Computed values

PBE predicts that Mo3CS3 [P63/m] has a volume of the conventional unit cell (Z = 2) of 225.8 Å³.
MACE-MPA-0 (machine-learned potential) gives ZnCdS2 [Cm, #8] a cell volume V of 369.1 Å³ and a number of formula units Z of 4.
PET-MAD-S 1.6 (machine-learned potential) gives PbSnSi4CGe5 [R3, #146] a unit cell volume (hexagonal axes, Z = 3) of 771.7 Å³.
PBEsol gives Sn2AuPd9 [P-3m1, #164] a unit-cell volume (Z = 1) of 186.9 Å³ and a volume per atom of 15.57 Å³.
LAK predicts that h-ScN [P63/mmc, #194] has a unit-cell volume of 55.29 Å³, a number of formula units Z of 2 and a volume per atom of 13.82 Å³.
LDA gives SnSi5C6 [P3m1, #156] a volume of the unit cell of 132.8 Å³ and a number of formula units Z of 1.
r2SCAN gives ZrTa2N3 [P-62m, #189] a unit cell volume of 70.64 Å³ and a number of formula units Z of 1.
PBEsol+D3 predicts that InGaSb2 [P3m1] has a cell volume of 125.9 Å³ and a number of atoms in the cell of 4.
GFN1-xTB (tight binding) predicts that Ge has a conventional cell volume of 195.1 Å³ and a number of atoms in the cell of 8.
r2SCAN gives zinc-blende Si0.5Ge0.5 a unit cell volume of 171.6 Å³ and a number of atoms in the cell of 8.
PBEsol gives V2NiO6 [Amm2, #38] a unit cell volume of 251.8 Å³, a number of atoms in the cell of 18 and a volume per atom of 13.99 Å³.
r2SCAN predicts that InPtPd4 [Cmmm, #65] has a volume of the unit cell of 187.9 Å³ and a number of atoms in the cell of 12.